{"compound": "2H-MoTe2", "system": "at 600 K", "method": "r2SCAN+rVV10", "median vg (heat carriers, lowest-κ direction) [km s⁻¹]": 0.99, "median τph (heat carriers, lowest-κ direction) [ps]": 45}
{"compound": "rhombohedral ErOF", "method": "r2SCAN0", "theoretical band gap [eV]": 7.90}
{"compound": "Ba2MgPt", "space_group": "P3m1", "method": "r2SCAN+rVV10", "NN Mg–Pt separation [Å]": 2.69, "NN Ba–Pt separation [Å]": 3.10}
{"compound": "Au2CdSiTe4", "space_group": "I-42m", "method": "hybrid DFT (HSE06)", "V/N [Å³ per atom]": 30.7}
{"compound": "C2 P1 S1 Sc4", "space_group": "#187", "method": "DFT (r2SCAN)", "formation energy per atom [eV/atom]": -1.25}
{"compound": "CH3N5OZn", "space_group": "Pbcm", "method": "r2SCAN+rVV10", "electric field gradient Vzz at Zn [×10²¹ V/m²]": 2.57, "η of the EFG at Zn": 0.02, "absolute value of eQV_zz/h at the zinc nucleus [MHz]": 7.60, "Zn NQR frequency ν_NQR (highest line) [MHz]": 2.28, "electric field gradient Vzz at C [×10²¹ V/m²]": 1.52, "η of the EFG at C": 0.27}
{"compound": "wurtzite AlN", "space_group": "P63mc", "system": "B on Al's site next to Ge on Al's site", "method": "hybrid DFT (HSE06)", "(−1/+1) thermodynamic transition level above the valence band edge [eV]": 4.47, "(−1/+1) thermodynamic transition level below the conduction band edge [eV]": 1.13}
{"compound": "Al2 Mg1 O6 Sn1", "space_group": "#146", "method": "DFT (r2SCAN)", "bulk-to-shear modulus ratio": 1.72, "compressional wave velocity [km s⁻¹]": 8.48, "vt [km s⁻¹]": 4.85, "average sound speed v_avg [km s⁻¹]": 5.39, "Debye temperature [K]": 753, "minimum lattice thermal conductivity [W m-1 K-1]": 2.2}